First-principles data

compound	symmetry	case	functional	result
CuGa₂O₂(PO₄)	#15	gap: HSE06, wavelength: 589, thickness: 500	r²SCAN with independent particles and HSE06's gap	spread of the onset of absorption between polarisations 0.88 eV; absorption coefficient at 589 nm 0.00 per μm; limiting solar efficiency of a film 500 nm thick 0.0 %; electronic permittivity by independent particles 2.33; Abbe number 33.4
lanthanum scandium niobium oxide (LaScNb₆O₁₂)	#162	gap: own, wavelength: 1550, thickness: 500	r²SCAN with independent particles and r²SCANh's gap	spread of the onset of absorption between polarisations 0.54 eV; absorption coefficient at 1550 nm 0.00 per μm; limiting solar efficiency of a film 500 nm thick 24.1 %; electronic permittivity by independent particles 8.18
barium titanium arsenide (Ba₄TiAs₄)	#218	gap: HSE06, wavelength: 589, thickness: 500	r²SCAN+rVV10 with independent particles and HSE06's gap	spread of the onset of absorption between polarisations 0.00 eV; absorption coefficient at 589 nm 24.73 per μm; limiting solar efficiency of a film 500 nm thick 29.6 %; electronic permittivity by independent particles 8.54